Calculated properties

With r2SCAN, we obtain for tetragonal AlAsO4 (space group I41md, no. 109) a density ρ of 5.12 g/cm³ and an energy of cohesion of 5.12 eV per atom. Experimentally, AlAsO4 (trigonal, P3121) has a density of 3.359 g/cm³. With DD-RSH-CAM, we obtain for a fluorine-on-oxygen antisite defect in podlesnoite (BaCa2(CO3)2F2) (Wyckoff site 16h, x = 0.2, y = 0.16, z = 0.13) a (+1/-1) CTL above the VBM of 5.73 eV and a (+1/-1) CTL below the CBM of 4.21 eV. Calculations on monoclinic CuScSnSe3 (space group P21/m, no. 11) with r2SCAN yield a shortest Cu–Se bond length of 2.46 Å, a shortest Sc–Se bond length of 2.68 Å and a shortest Sn–Se bond length of 3.02 Å. Calculations on cubic HfAl12 (space group Fm-3m, no. 225) with r2SCAN yield a density ρ of 2.635 g/cm³, a mean distance to the closest neighbouring atom of 2.575 Å, a lattice parameter along the a axis of 10.82 Å and a mean Al-site bond distance (CN = 5) of 2.569 Å. With B3LYP, we obtain for Ge4S2SeTe (space group Cm) (at 0.5 GPa) a theoretical lowest direct bandgap of 0.964 eV. With r2SCAN, we obtain for rhombohedral ScVN2 (space group R-3m, no. 166) a formation energy per atom of -1.71 eV per atom. With r2SCAN+rVV10, we obtain for triclinic C30H24N6 (space group P-1, no. 2) a m*_DOS (electrons) of 6.0 m₀, an effective density of states in the conduction band at room temperature of 3.7e+20 cm⁻³, a splitting between the lowest and second-lowest conduction bands of 0.01 eV, a m_h of 7.9 m₀, a density-of-states mass m_d* for holes of 7.3 m₀ and a valence band effective density of states N_v at room temperature of 5e+20 cm⁻³. With r2SCAN, we obtain for hexagonal Nb2AuGa3 (space group P63/mmc, no. 194) a worst-axis resistivity scaling figure of merit ρ_0 × λ of 48.4 ×10⁻¹⁶ Ω m². With PET-OMAD-S (machine-learned potential), we obtain for trigonal ZrGe2O6 (space group P-31m, no. 162) a Voigt–Reuss–Hill shear modulus of 116.0 GPa, a Hill Young's modulus E_H of 296.0 GPa, an elastic constant C11 of 389.7 GPa, an elastic constant C12 of 160.2 GPa, an elastic constant C13 of 147.9 GPa and an elastic constant C33 of 307.6 GPa. With r2SCAN+U, we obtain for monoclinic NaNpWO4(SO4) (space group C2, no. 5) a Np-site μ_spin magnitude (incl. SOC) of 3.36 Bohr magnetons and a total spin magnetization with SOC of 3.88 μB per formula unit. With r2SCAN+U with independent particles and HSE06's gap, where absorption reaches 1 per μm, we obtain for orthorhombic MoAsO4 (space group Pna21, no. 33) (gap: HSE06, wavelength: 589, thickness: 500) (remark: by direct transitions alone, 0.21 eV above the indirect gap) a threshold energy hν for an absorption coefficient of 1 per micron of 1.71 eV. With r2SCAN, we obtain for tetragonal La5Cu2Al (space group I4/mcm, no. 140) a La 5d contribution to N(E_F) in states per eV per La atom of 1.18, a La 4f contribution to N(E_F) in states per eV per La atom of 0.13, a Cu 3d contribution to N(E_F) in states per eV per Cu atom of 0.13 and an Al 3p contribution to N(E_F) in states per eV per Al atom of 0.66. Calculations on tetragonal NaLiBeGeSe4 (space group I-4, no. 82) (+1% [001] uniaxial strain) with HSE06 yield a cell volume per atom of 23.2 Å³/atom. With r2SCAN, we obtain for W2GaSi3 (space group P4mm) a V_zz at the Ga nucleus of -3.95 ×10²¹ V/m², a (V_xx − V_yy)/V_zz at the Ga site of 0.00, a size of the Ga NMR quadrupolar coupling C_Q of 16.3 MHz and a Ga NQR frequency ν_NQR (highest line) of 8.16 MHz. Calculations on Ca on Al's site next to Hf on Al's site in wurtzite AlN (space group P63mc) with HSE06 yield a M_tot (q = +2) of 2 Bohr magnetons, a M_tot (q = +1) of 1 Bohr magnetons, a M_tot (q = 0) of 0 Bohr magnetons and a M_tot (q = -1) of 1 Bohr magnetons. With HSE06, we obtain for orthorhombic Tl2SrUF8 (space group Pmmm, no. 47) a theoretical band-gap energy of 3.53 eV.